## FeKO4Pt [P2/m], temperature: 300
Boltzmann equation in r2SCAN+U results
remark: without scattering by spins
directionally averaged κL at 300 K (BTE, r2SCAN+U): 9.84 W/(m·K)
r2SCAN+U phonon thermal conductivity at 300 K in the direction of poorest heat conduction: 2.57 W/(m·K)
r2SCAN+U anisotropy ratio (max/min) of the lattice thermal conductivity at 300 K: 6.8